According to r2SCAN, AlB2-type BaGa2 (space group P6/mmm) has an intraband plasma frequency of 2.97 eV, an RMS Fermi velocity of 3.98 ×10⁵ m/s, a resistivity–mean free path product (ρλ) of 26.0 ×10⁻¹⁶ Ω m², a minimum unscreened plasma frequency of 1.72 eV, a plasma frequency along the direction where it is highest of 3.43 eV and a product of resistivity and electron mean free path along the most favourable axis of 19.8 ×10⁻¹⁶ Ω m².
At the HSE06 level, F on the Se site in CdAg2SiSe2S2 (space group C2) shows a charge-state transition level (-1/+1) referenced to the VBM of 1.39 eV and a charge-state transition level (-1/+1) under the CBM of 0.33 eV.